Computed values

formula; symmetry; method; result
OsLa; P63/mmc; DFT-LDA; "conventional cell volume 98.84 Å³; number of atoms in the cell 4"
WC-type MoC; -; GGA-PBE; conventional cell volume (2 atoms) 20.77 Å³
HfNb5Mo6; P-3m1; r²SCAN; "conventional cell volume 202.7 Å³; number of atoms in the cell 12"
AlSI; P21/m; DFT-LDA; "conventional cell volume 166.2 Å³; number of formula units Z 2"
Hf10NiSnSb4; I422; r²SCAN; conventional cell volume (Z = 2) 665.3 Å³
D03 Fe3Ge; -; PET-OMat-S (machine-learned potential); "conventional cell volume (Z = 4) 185.1 Å³; volume per atom 11.57 Å³"
covellite CuS; -; BLYP; "conventional cell volume (Z = 6) 224.9 Å³; volume per atom 18.74 Å³"
ZnGeO3; R32; HSEsol; "conventional cell volume (hexagonal axes) 285.8 Å³; number of atoms in the cell 30; volume per atom 9.526 Å³"
Fe3Co2Ni; Cmmm; PET-OMat-S (machine-learned potential); "conventional cell volume 137.4 Å³; number of atoms in the cell 12"
SnY6GeC2; Fm-3m; r²SCAN-L; "conventional cell volume 906.4 Å³; number of formula units Z 4"
t-Na3SbS4; -; vdW-DF-cx; "conventional cell volume 367.0 Å³; number of atoms in the cell 16; volume per atom 22.94 Å³"
Sr2SeH2; P-3m1; DFT-LDA; "conventional cell volume 105.6 Å³; number of atoms in the cell 5"